First-principles data

With DFT-PBEsol, we obtain for PbC3 in P-4m2 a volume of the unit cell (Z = 1) of 47.24 Å³ and a volume per atom of 11.81 Å³.
Calculations on InN in F-43m with DFT-r2SCAN yield a conventional cell volume of 125.3 Å³ and a number of formula units Z of 4.
With optB88-vdW, we obtain for Li2K2SSe in P4mm a unit cell volume of 136.8 Å³ and a number of formula units Z of 1.
With DFT-PBEsol, we obtain for CaSrSb4 in P-1 a volume of the unit cell of 346.2 Å³ and a number of formula units Z of 2.
With DFT (LDA), we obtain for GeSc2Se2Te2 in I-4m2 a unit cell volume (Z = 2) of 349.5 Å³.
Calculations on Li9Ge4 in P6_3/mmc with PET-OMAD-S (machine-learned potential) yield a unit cell volume (26 atoms) of 395.8 Å³.
Calculations on Ni4PtFe4Mn in P4mm with DFT-PBEsol yield a unit-cell volume of 113.4 Å³, a number of formula units Z of 1 and a volume per atom of 11.34 Å³.
Calculations on Al3Co8Mg4Si in Pm-3m with DFT-r2SCAN yield a unit-cell volume of 190.0 Å³ and a number of atoms in the cell of 16.
With DFT-PBEsol, we obtain for Mo2Si5 in I4/mmm a unit-cell volume of 186.9 Å³, a number of formula units Z of 2 and a volume per atom of 13.35 Å³.
With PET-OMAD-S (machine-learned potential), we obtain for half-Heusler PtTiGe a unit cell volume of 207.2 Å³ and a number of atoms in the cell of 12.
Calculations on TeS2 in P-3m1 with r²SCAN+D3(BJ) yield a volume of the conventional unit cell of 72.98 Å³, a number of atoms in the cell of 3 and a volume per atom of 24.33 Å³.
Calculations on Ti6Sr2O11N2 in Cm with DFT-r2SCAN yield a unit cell volume (42 atoms) of 520.8 Å³.
With SevenNet-l3i5 (machine-learned potential), we obtain for Co2GaV in P4/mmm a unit cell volume (4 atoms) of 47.36 Å³.
Calculations on Zr2ScN2 in Immm with DFT-r2SCAN yield a unit cell volume (10 atoms) of 145.1 Å³.
With SevenNet-l3i5 (machine-learned potential), we obtain for AuGa2 in Fm-3m a unit-cell volume (12 atoms) of 240.3 Å³ and a volume per atom of 20.02 Å³.
With PET-OMat-S+D3(BJ) (machine-learned potential), we obtain for Co4Sb3AsS4 in P1 a unit-cell volume (12 atoms) of 186.8 Å³.
Calculations on Cd2Mg2TeSe3 in C2 with DFT-r2SCAN yield a unit-cell volume of 466.1 Å³, a number of atoms in the cell of 16 and a volume per atom of 29.13 Å³.
With DFT-r2SCAN, we obtain for PtIr2Ge4 in C2/m a volume of the unit cell of 250.8 Å³, a number of formula units Z of 2 and a volume per atom of 17.91 Å³.
With MACE-MPA-0 (machine-learned potential), we obtain for Cr2Nb3N5 in C2/m a unit cell volume of 204.4 Å³ and a number of atoms in the cell of 20.
Calculations on orthorhombic BaI2 with BEEF-vdW yield a unit cell volume (12 atoms) of 540.5 Å³.
With DFT-r2SCAN, we obtain for Au7Cu in Fmmm a unit-cell volume of 540.3 Å³ and a number of atoms in the cell of 32.
With DFT-r2SCAN, we obtain for Cu2LaRbAs2 in P-3m1 a unit cell volume (6 atoms) of 145.1 Å³ and a volume per atom of 24.19 Å³.
Calculations on 15R-SiC with Tersoff (force field) yield a volume of the conventional unit cell (hexagonal axes) of 302.6 Å³ and a number of formula units Z of 15.
Calculations on Hf6NO in R-3 with DFT-r2SCAN yield a unit-cell volume (hexagonal axes, 24 atoms) of 413.9 Å³.
Calculations on LaSi2TaO8 in I-4m2 with SevenNet-0+D3(BJ) (machine-learned potential) yield a volume of the conventional unit cell of 284.6 Å³ and a number of atoms in the cell of 24.
Calculations on MnLiCs2S4 in Fddd with r²SCAN+rVV10 yield a unit cell volume (64 atoms) of 1855 Å³.
Calculations on MgHfPt4Zn2 in P4/mmm with DFT-PBEsol yield a unit-cell volume (8 atoms) of 122.8 Å³.
Calculations on AgScSe2 in P3m1 with DFT (LDA) yield a unit cell volume (4 atoms) of 88.52 Å³ and a volume per atom of 22.13 Å³.
With LAK, we obtain for Al3TiN4 in P-43m a cell volume V (8 atoms) of 88.54 Å³.
Calculations on Pd2NiO3 in Cm with r²SCAN+U yield a volume of the conventional unit cell (48 atoms) of 550.1 Å³.
With DFT (LDA), we obtain for Ti2La3N3O4 in I-4m2 a unit cell volume (Z = 2) of 308.1 Å³.
Calculations on Pd5Ir3 in Cmmm with DFT-PBEsol yield a unit cell volume of 228.9 Å³ and a number of atoms in the cell of 16.